- Zn3MgCa2Ge4 (space group P-4m2, tetragonal): r2SCAN elastic constant (C11) 102 GPa, elastic constant (C12) 55.8 GPa, elastic constant (C13) 31.8 GPa, elastic constant (C33) 146 GPa, elastic constant (C44) 30.2 GPa, elastic constant (C66) 28.5 GPa
- weberite-type AlNiNa2F7: r²SCAN+U elastic constant (C11) 127 GPa, elastic constant (C12) 49.5 GPa, elastic constant (C13) 33.2 GPa, elastic constant (C22) 131 GPa, elastic constant (C23) 55.1 GPa, elastic constant (C33) 126 GPa
- CaCoP2O7 (space group P-1): r²SCAN+U elastic constant (C45) 12.3 GPa, elastic constant (C46) -2.3 GPa, elastic constant (C56) 2.6 GPa
- Y2Ba2O5 (space group C2/m, monoclinic): r2SCAN elastic constant (C11) 162 GPa, elastic constant (C12) 82.5 GPa, elastic constant (C13) 68.9 GPa, elastic constant (C22) 170 GPa, elastic constant (C23) 104 GPa, elastic constant (C33) 140 GPa
- ZnCaSrP2 (space group Cmc2_1, orthorhombic): r2SCAN elastic constant (C44) 25.8 GPa, elastic constant (C55) 37.3 GPa, elastic constant (C66) 37.2 GPa
- SnSr2SbP (space group P2_1/m, monoclinic): r²SCAN+rVV10 elastic constant (C11) 50.3 GPa, elastic constant (C12) 19.0 GPa, elastic constant (C13) 26.6 GPa, elastic constant (C22) 73.0 GPa, elastic constant (C23) 29.7 GPa, elastic constant (C33) 58.8 GPa
- cadmium antimonide (space group Pbca, orthorhombic): r²SCAN+rVV10 elastic constant (C11) 73.7 GPa, elastic constant (C12) 37.2 GPa, elastic constant (C13) 32.3 GPa, elastic constant (C22) 86.5 GPa, elastic constant (C23) 34.5 GPa, elastic constant (C33) 78.4 GPa
- TiCaSi2O7 (space group C2, monoclinic): r2SCAN elastic constant (C44) 67.7 GPa, elastic constant (C55) 99.1 GPa, elastic constant (C66) 60.6 GPa, elastic constant (C15) -1.6 GPa, elastic constant (C25) 39.9 GPa, elastic constant (C35) 21.1 GPa
- Al2Cu4Y (space group I4/mmm, tetragonal): r2SCAN elastic constant (C11) 221 GPa, elastic constant (C12) 92.6 GPa, elastic constant (C13) 52.2 GPa, elastic constant (C33) 243 GPa, elastic constant (C44) 52.6 GPa, elastic constant (C66) 41.5 GPa
- FeMg2BiO6 (space group R3, rhombohedral): r²SCAN+U and HSE06 elastic constant (C15) -6.6 GPa
- BiYbCl6 (space group C2, monoclinic): r²SCAN+rVV10 elastic constant (C46) -0.6 GPa
- Y2FeIrAl4 (space group Amm2): r2SCAN elastic constant (C44) 39.8 GPa, elastic constant (C55) 54.3 GPa, elastic constant (C66) 84.7 GPa
- Ta4HfB6 (space group Cmmm, orthorhombic): r2SCAN elastic constant (C11) 595 GPa, elastic constant (C12) 119 GPa, elastic constant (C13) 173 GPa, elastic constant (C22) 610 GPa, elastic constant (C23) 154 GPa, elastic constant (C33) 522 GPa
- AgZn2F6 (space group C2/m): r2SCAN (remark: elastically unstable) elastic constant (C11) 154 GPa, elastic constant (C12) 85.2 GPa, elastic constant (C13) 73.1 GPa, elastic constant (C22) 125 GPa, elastic constant (C23) 71.1 GPa, elastic constant (C33) 88.9 GPa
- Co2Fe (space group C2/m, monoclinic): r2SCAN elastic constant (C44) 153 GPa, elastic constant (C55) 124 GPa, elastic constant (C66) 150 GPa, elastic constant (C15) -39.4 GPa, elastic constant (C25) 0.0 GPa, elastic constant (C35) 37.6 GPa
- CoCrBaP2 (space group I-4m2, tetragonal): r2SCAN elastic constant (C11) 131 GPa, elastic constant (C12) 24.5 GPa, elastic constant (C13) 42.9 GPa, elastic constant (C33) 94.8 GPa, elastic constant (C44) 40.6 GPa, elastic constant (C66) 59.8 GPa
- InNb5 (space group Cmmm, orthorhombic): r2SCAN elastic constant (C44) 51.1 GPa, elastic constant (C55) 78.9 GPa, elastic constant (C66) 55.6 GPa
- Rh4CoTi5 (space group P4/mmm, tetragonal): r2SCAN elastic constant (C11) 279 GPa, elastic constant (C12) 120 GPa, elastic constant (C13) 148 GPa, elastic constant (C33) 277 GPa, elastic constant (C44) 60.5 GPa, elastic constant (C66) 61.6 GPa
- KIn(C2O4)2·4H2O (space group I41/a): r²SCAN+rVV10 (remark: elastically unstable) elastic constant (C16) 4.6 GPa
- graţianite (MnBi2S4): r2SCAN elastic constant (C46) 0.8 GPa
- MnBaTeO6 (space group P312, trigonal): r²SCAN+U and HSE06 elastic constant (C11) 215 GPa, elastic constant (C12) 94.2 GPa, elastic constant (C13) 56.2 GPa, elastic constant (C33) 130 GPa, elastic constant (C44) 37.7 GPa, elastic constant (C15) -17.5 GPa
- Pt2IrGe4 (space group C2/m, monoclinic): r2SCAN elastic constant (C46) 21.5 GPa
- chromium vanadate-III: r²SCAN+U elastic constant (C44) 81.6 GPa, elastic constant (C55) 64.0 GPa, elastic constant (C66) 56.0 GPa
- ZnIrLa (space group Pnma, orthorhombic): r2SCAN elastic constant (C44) 37.9 GPa, elastic constant (C55) 27.5 GPa, elastic constant (C66) 26.6 GPa
- Mg2SrBaGe2 (space group P4mm, tetragonal): r2SCAN elastic constant (C11) 88.2 GPa, elastic constant (C12) 11.8 GPa, elastic constant (C13) 24.7 GPa, elastic constant (C33) 55.8 GPa, elastic constant (C44) 25.9 GPa, elastic constant (C66) 37.3 GPa
- Zr2CaF10 (space group C2/c, monoclinic): r2SCAN elastic constant (C46) -3.1 GPa
- Au5Pt5Ba2 (space group Pmmm, orthorhombic): r2SCAN elastic constant (C11) 245 GPa, elastic constant (C12) 101 GPa, elastic constant (C13) 91.9 GPa, elastic constant (C22) 194 GPa, elastic constant (C23) 86.0 GPa, elastic constant (C33) 185 GPa
- Cd2Ba5Sb4O2 (space group C2/m, monoclinic): r²SCAN+rVV10 elastic constant (C44) 37.0 GPa, elastic constant (C55) 19.6 GPa, elastic constant (C66) 34.2 GPa, elastic constant (C15) -2.7 GPa, elastic constant (C25) 6.8 GPa, elastic constant (C35) -6.9 GPa
- Ge5Se6 (space group C2/m, monoclinic): r2SCAN elastic constant (C11) 78.1 GPa, elastic constant (C12) 20.6 GPa, elastic constant (C13) 28.4 GPa, elastic constant (C22) 63.6 GPa, elastic constant (C23) 22.0 GPa, elastic constant (C33) 68.8 GPa
- ZnAg4La (space group F-43m, cubic): r2SCAN elastic constant (C11) 106 GPa, elastic constant (C12) 70.4 GPa, elastic constant (C44) 29.1 GPa
- Au2BaAs2 (space group P2_1/m, monoclinic): r2SCAN elastic constant (C11) 91.0 GPa, elastic constant (C12) 72.5 GPa, elastic constant (C13) 57.9 GPa, elastic constant (C22) 103 GPa, elastic constant (C23) 64.0 GPa, elastic constant (C33) 102 GPa
- SrCaS2 (space group R-3m): r²SCAN+rVV10 elastic constant (C11) 107 GPa, elastic constant (C12) 29.8 GPa, elastic constant (C13) 37.7 GPa, elastic constant (C33) 101 GPa, elastic constant (C44) 48.0 GPa, elastic constant (C14) 11.5 GPa